First-principles data

[DFT-HSE06] F6 K4 Ni1 [R-3c]: sizes of the largest moments within atomic spheres (Ni) = 1.76 μB
[DFT-HSE06] FrAg4Cl7 [Immm]: sizes of the largest moments within atomic spheres (Ag) = 0.19 μB
[DFT-HSE06] Ag1 F4 Mg1 [P2_1/c]: sizes of the largest moments within atomic spheres (Ag) = 0.63 μB, sizes of the largest moments within atomic spheres (F) = 0.10 μB
[DFT-HSE06] Ge1 Mn1 O6 Te1 [P312]: sizes of the largest moments within atomic spheres (Mn) = 4.37 μB
[DFT-HSE06] LaZrTe3 [C2/m]: sizes of the largest moments within atomic spheres (Zr) = 0.49 μB
[DFT-HSE06] F8 Mn1 Y2 [C2/m]: sizes of the largest moments within atomic spheres (Mn) = 4.39 μB
[DFT-HSE06] Br6 Rb1 Ti1 Tl2 [P-1]: sizes of the largest moments within atomic spheres (Ti) = 0.87 μB
[DFT-HSE06] Sr4CuRh2O9 [C2]: sizes of the largest moments within atomic spheres (Cu) = 0.69 μB, sizes of the largest moments within atomic spheres (Rh) = 0.62 μB, sizes of the largest moments within atomic spheres (O) = 0.21 μB